SrCa2Ag [Pnma, #62] was studied in r2SCAN, where its site moments (Sr) equals 0.05 μB and its site moments (Ca) equals 0.03 μB. Within r2SCAN, BaCaGa4O8 [Imm2, #44] is found to have a largest longitudinal e of 1.22 C/m², a largest longitudinal d of 10.6 pC/N, a largest shear d of 12.3 pC/N, a size of hydrostatic d of 3.3 pC/N, a largest longitudinal g of 94.4 mV m/N and a largest thickness coupling k2 of 8.8 %. C16H20AuN4NaO4S6 [P-1] was studied in r²SCAN+rVV10, where its mean Bader basin volume (Na) equals 8.2 Å³, its mean Bader basin volume (Au) equals 23.3 Å³, its mean Bader basin volume (C) equals 9.7 Å³, its mean Bader basin volume (O) equals 15.8 Å³, its mean Bader basin volume (N) equals 16.0 Å³ and its mean Bader basin volume (H) equals 5.8 Å³. Within r2SCAN, Pd7Bi3 [C2/m] is found to have a states at the Fermi level per eV per atom of its element (Pd 4d) of 0.35, a states at the Fermi level per eV per atom of its element (Bi 6s) of 0.072 and a states at the Fermi level per eV per atom of its element (Bi 6p) of 0.51. Mo2Mn3Si [P63/mmc, #194] was studied in r2SCAN, where its formation energy equals -0.15 eV per atom. Within r2SCAN, titanium monosulphide [P-6m2, #187] (temperature: 300 K) is found to have a frequency below which heat is carried (50%) of 182 cm-1 and a frequency below which heat is carried (90%) of 269 cm-1. Within PET-MAD-S 1.6 (machine-learned potential), Zr3MoIn2C2 [P3m1, #156] is found to have a shear modulus (Hill average) of 77.03 GPa, a Young's modulus (Hill average) of 190.2 GPa, an elastic constant C11 of 222.8 GPa, an elastic constant C12 of 68.66 GPa, an elastic constant C13 of 69.07 GPa and an elastic constant C33 of 217.1 GPa. Within MS1, Y3AlTe6 [R-3, #148] is found to have a calculated band gap of 0.79 eV.